- InAl5P3Sb3 (P3m1): vdW-DF-cx volume of the unit cell 312.5 Å³, number of formula units Z 1, volume per atom 26.04 Å³
- cubic NiO (Fm3̄m, no. 225): r2SCAN+rVV10 volume of the unit cell 71.52 Å³, number of formula units Z 4
- Mo2GeSi (P-6m2): r2SCAN meta-GGA volume of the unit cell 61.20 Å³, number of formula units Z 1
- Nb2SnB (P63/mmc): r2SCAN meta-GGA volume of the unit cell (8 atoms) 131.3 Å³, volume per atom 16.41 Å³
- orthorhombic Mg₂ZnGa₃ (Cmcm, no. 63): r2SCAN meta-GGA volume of the unit cell 429.6 Å³, number of formula units Z 4
- In3P2As (P3m1): DFT-LDA volume of the unit cell (Z = 2) 306.3 Å³
- monoclinic PtCu (C2, no. 5): SevenNet-0 (machine-learned potential) volume of the unit cell (16 atoms) 223.9 Å³, volume per atom 13.99 Å³
- tetragonal In₂BiSb (P4̄m2, no. 115): SevenNet-0+D3(BJ) (machine-learned potential) volume of the unit cell 146.9 Å³, number of atoms in the cell 4, volume per atom 36.72 Å³